Computed values

Task: estimate the r2SCAN+rVV10 result for GeC2N2S2 (space group P-1).
Answer: cell volume 266.0 Å³ and number of atoms in the cell 14

Task: estimate the PBEsol result for monoclinic ordered CdS0.5Se0.5 (space group Cm, No. 8).
Answer: cell volume 420.2 Å³ and number of atoms in the cell 16

Task: estimate the PBE+D3(BJ) result for hexagonal Mo1 S2 Se2 Ta1 (space group P-6m2, No. 187).
Answer: cell volume 115.3 Å³ and number of formula units Z 1

Q: What does PET-OMAD-S (machine-learned potential) give for orthorhombic zinc tin phosphide (space group Fdd2, No. 43)?
A: The cell volume is 712.9 Å³ and the number of formula units Z is 8.

Q: What does rVV10 give for cubic Sn1 Ti6 Zn1 (space group Pm-3, No. 200)?
A: The cell volume is 138.3 Å³ and the number of formula units Z is 1.

Task: estimate the rSCAN result for Ba2HfPtO6 (space group Fm-3m).
Answer: cell volume (40 atoms) 545.5 Å³

Task: estimate the PBEsol result for rhombohedral ordered Ga0.8In0.2N (space group R-3m, No. 166).
Answer: cell volume (hexagonal axes) 301.1 Å³, number of atoms in the cell 30 and volume per atom 10.04 Å³

Task: estimate the PET-OMat-S (machine-learned potential) result for orthorhombic Ca1 Pb2 Te3 (space group Immm, No. 71).
Answer: cell volume 416.3 Å³ and number of atoms in the cell 12